Calculated properties

compound, symmetry, functional, remark, bulk modulus [GPa], lab value
trigonal AgLaPt₂Al₂, #164, PET-MAD-S 1.6 (machine-learned potential), -, 102, -
tetragonal ScZr₃Zn₄, #123, r²SCAN, -, 105, -
Hf2SbAs, Amm2, r²SCAN, -, 114, -
zinc-blende CdTe, F-43m, rVV10, -, 37, "bulk modulus = 42.4 GPa (cubic, 298 K)"
cubic ZnMo₂O₄, #227, r2SCAN+U, -, 169, -
orthorhombic GeSi₁₃C₁₄, #25, r2SCAN+rVV10, -, 227, -
skutterudite CoP₃, -, revTPSS, -, 159, bulk modulus = 152 GPa (skutterudite)
monoclinic BiRuO₃F, #9, r²SCAN, -, 88, -
tetragonal Ba₂MnSbO₆, #139, r2SCAN+U, -, 134, -
monoclinic Ca₂(BO₃)Cl, #14, r²SCAN, -, 69, -
Hf2Cr, C2/m, PET-OMat-S (machine-learned potential), -, 128, -
La3Ag4Zn2, C2/m, r²SCAN, -, 58, -
trigonal Mg₂Ti₄CN, #164, r²SCAN, -, 109, -
tetragonal ordered Ba₀.₅Sr₀.₅S, #123, r2SCAN+rVV10, -, 50, -
tetragonal CaPd₂Si₂, #129, r²SCAN, -, 114, -
cubic BaPbO₃, -, r²SCAN, -, 121, -
telluronevskite (Bi₃TeSe₂), -, r2SCAN+rVV10, -, 34, -
RhCo2Ir2Al5, P4/mmm, HSE06, doubtful, 191, -
triclinic Y₇Zr₈TiN₁₆, #2, r²SCAN, -, 214, -
tetragonal Sr₂Ir₂GaGe, #99, GGA-PBEsol, -, 52, -
triclinic Fe₇Ti₅O₁₈, #1, r2SCAN+U, -, 188, -
monoclinic TlBrF, #6, r²SCAN, -, 19, -
monoclinic LaMnZn₁₁, #12, r²SCAN, -, 86, -
Y3Ga5O12, Ia-3d, LAK, -, 170, "bulk modulus = 175 GPa (garnet, single crystal, from measured elastic constants, Brillouin scattering)"
Cu3Al, C2/m, r²SCAN, -, 152, -
B1 RbI, -, PBE0, -, 10, bulk modulus = 10.6 GPa (300 K)
Sc3Mg3IrGe2, P-62m, r²SCAN, -, 87, -
tetragonal TiMoSb₃, #116, r²SCAN, -, 112, -
rhombohedral Sb₂TeSe₂, #166, r2SCAN+rVV10, -, 34, -
VFe6Ge, R-3m, r²SCAN, -, 162, -
orthorhombic ScZnInGa, #47, r²SCAN, -, 81, -
Ba9Hg2Se9, I4/mmm, r2SCAN+rVV10, -, 37, -